rhombohedral NbLiO3 [R3c, rhombohedral], cobalt replacing niobium by r2SCAN with HSE06 band edges (remark: further charges may be stable) => 300 K emission peak width (FWHM) for capture of a CBM electron by the -1 charge state 0.62 eV
ordered Mg0.75Cd0.25Te [P-4m2, tetragonal], lithium replacing magnesium, site 2f at 0.5 0.5 0.25 by r2SCAN+rVV10 with HSE06 band edges (remark: further charges may be stable) => 300 K emission peak width (FWHM) for capture of a CBM electron by the 0 charge state 0.37 eV
HfO2 [Pca2_1, orthorhombic], interstitial nitrogen atom by r2SCAN with HSE06 band edges (remark: further charges may be stable) => 300 K emission peak width (FWHM) for capture of a CBM electron by the 0 charge state 0.77 eV
monoclinic ZnSiO3 pyroxene, zinc-on-silicon antisite defect by r2SCAN with HSE06 band edges (remark: further charges may be stable) => 300 K emission peak width (FWHM) for capture of a CBM electron by the -1 charge state 0.62 eV
TiSrSiO5 [C2/c, monoclinic], aluminum replacing titanium by r2SCAN with HSE06 band edges => 300 K emission peak width (FWHM) for capture of a CBM electron by the 0 charge state 0.82 eV
zircon-type VScO4, interstitial scandium by HSE06 hybrid DFT (remark: further charges may be stable) => 300 K emission peak width (FWHM) for capture of a VBM hole by the +2 charge state 0.79 eV
Sr6YRhB6O18 [R-3, rhombohedral], rhodium vacancy by r2SCAN with HSE06 band edges (remark: further charges may be stable) => 300 K emission peak width (FWHM) for capture of a CBM electron by the -2 charge state 0.84 eV
Ba2TiO4 [P21/c], Ti vacancy by r2SCAN with HSE06 band edges (remark: further charges may be stable) => 300 K emission peak width (FWHM) for capture of a CBM electron by the -3 charge state 0.57 eV
HfGe2O6 [C2/c, monoclinic], germanium-on-hafnium antisite defect by r2SCAN with HSE06 band edges => 300 K emission peak width (FWHM) for capture of a VBM hole by the -2 charge state 0.72 eV
rhombohedral YOF [R-3m], Y vacancy by r2SCAN with HSE06 band edges => 300 K emission peak width (FWHM) for capture of a CBM electron by the -2 charge state 0.69 eV
GaBi25O39 [P1, triclinic], chlorine replacing oxygen, site 1a at 0.16 1.0 0.71 by r2SCAN with HSE06 band edges => 300 K emission peak width (FWHM) for capture of a VBM hole by the -1 charge state 0.48 eV
GaN, strontium replacing gallium by DD-RSH-CAM => 300 K emission peak width (FWHM) for capture of a CBM electron by the 0 charge state 0.52 eV